formula & symmetry & method & remark & result \\
\hline
In4Al3As4P3 & R3m & r²SCAN & - & directional harmonic mean hole mass ⟨1/m$_{h}$*⟩⁻¹ 0.216 m_0 \\
tetragonal Zr$_{6}$TiNb & I4/mmm, tetragonal & r²SCAN & metallic, and in good metals electrons carry most of the heat & K/G 4.11; longitudinal sound velocity v$_{L}$ 4.23 km/s; transverse acoustic velocity 1.82 km/s; v$_{m}$ 2.05 km/s; Debye temperature 218 K; amorphous limit of the lattice thermal conductivity 0.56 W/(m·K) \\
hexagonal AuZr$_{4}$N$_{3}$ & P6$_{3}$/mmc, hexagonal & HSE & - & calculated E$_{gap}$ 0.0 eV \\
RhRuF6 & R-3 & r²SCAN & - & formation energy -1.8 eV per atom \\
rhombohedral Hf$_{2}$ZnN & R$\bar{3}$m, rhombohedral & r²SCAN & - & unscreened Drude plasma energy 4.25 eV; minimum principal-axis bare plasma energy ħω_p,min 3.62 eV; lowest plasmon energy 15.88 eV; absorptance averaged over the solar spectrum in the opaque limit 45 %; daylight transmission at 10 nm thickness 22 %; width of the photon-energy range with hyperbolic dispersion 0.00 eV \\
tetragonal Sc$_{4}$PtGa$_{3}$ & P4/mmm, tetragonal & r²SCAN & - & Bader volume averaged over Sc sites 11.6 Å³; Bader volume averaged over Pt sites 26.8 Å³; Bader volume averaged over Ga sites 24.7 Å³ \\
hexagonal NaSm$_{3}$GeS$_{7}$ & P6$_{3}$, hexagonal & r²SCAN & signs depend on the cell's orientation & EO coefficient r13 1.45 pm/V; EO coefficient r33 -1.05 pm/V; EO coefficient r41 -0.14 pm/V; EO coefficient r51 -0.03 pm/V \\
LaRu2As2 & P4/nmm & r²SCAN & - & occupation n_4s per As atom 1.5; occupied As 4s band centre relative to E$_{F}$ -11.81 eV; occupation n_4p per As atom 3.4; occupied As 4p band centre relative to E$_{F}$ -4.26 eV \\